When Se at the N position (Se_N) in amorphous Si0.4N0.4O0.2 (arithmetic mean over sites) is calculated with HSE06 (remark: this method missed its lab check in oxides; a learned potential made the glass; only 1 of 6 sites gave a value), the vertical CTL (+1 → +2) vs. VBM is -0.32 eV, the +1 → +2 charge transition level below the conduction band bottom, atoms fixed in the relaxed structure of charge state +1 is 4.94 eV, the vertical CTL (-1 → 0) vs. VBM is 1.06 eV and the -1 → 0 charge transition level below the conduction band bottom, atoms fixed in the relaxed structure of charge state -1 is 3.56 eV.